Computed values

Task: estimate the HSE06 result for antisite yttrium on the strontium sublattice (Y_{Sr}) in AlYSr2Te5 (space group Cmc21) (Wyck. 4a, frac. coords. 0 0.12 0.36) (remark: further charges may be stable).
Answer: transition level ε(+1/0) measured from the VBM 1.73 eV and transition level ε(+1/0) measured down from the CBM 0.03 eV

Task: estimate the r2SCAN+U result for Mn3OF5 (space group P1).
Answer: mean Mn Bader volume 9.4 Å3, mean O Bader volume 14.3 Å3 and mean F Bader volume 13.7 Å3

Task: estimate the r2SCAN with HSE06 band edges result for the oxygen vacancy (V_{O}) in perovskite ScYO3 (crystallographic site 8d, x/a = 0.19, y/b = 0.57, z/c = 0.69) (remark: further charges may be stable).
Answer: transition level ε(-1/-2) measured down from the CBM 0.71 eV

Q: What does r2SCAN+rVV10 give for delta-ZnCl2?
A: The √⟨u²⟩ per Cartesian component for Zn at 298 K is 0.155 Å and the √⟨u²⟩ per Cartesian component for Cl at 298 K is 0.164 Å.

Q: What does r2SCAN give for ordered Zr0.25Ti0.75N (space group Pm-3m)?
A: The free-carrier plasma energy without interband screening is 7.57 eV, the lowest plasmon frequency is 2.70 eV, the transparency bandwidth above the plasmon resonance is 0.00 eV, the −ε_1/ε_2 at 633 nm is 4.1, the solar absorptance at zero transmittance is 23 % and the daylight transmission at 10 nm thickness is 74 %.

Task: estimate the r2SCAN result for AlTaMn2 (space group Fm-3m).
Answer: elastic tensor component C11 169 GPa, elastic tensor component C12 82.9 GPa and elastic tensor component C44 109 GPa

Task: estimate the HSE06 result for CuCs3Si4 (space group Pmmn).
Answer: theoretical energy band gap 1.61 eV

Q: What does r2SCAN+rVV10 give for the ZnGeN2(010) [Pna21]/HfO2(010) [Pbca] interface?
A: The work of interfacial separation is 3.80 J/m2, the shortest interfacial contact distance is 1.79 Å and the interfacial dipole is -0.32 eV.